Calculations on a Li interstitial defect (Liᵢ) in AlGd₃O₆ (space group Cmc2₁) with DFT-r2SCAN yield a binding energy E_b of one inserted Li atom of -1.67 eV, an intercalation voltage for one added Li atom of -1.67 V, a volume change on inserting one Li atom of 6.8 Å^3 and a change in the cell's net magnetic moment due to a single lithium interstitial of 1 μ_B.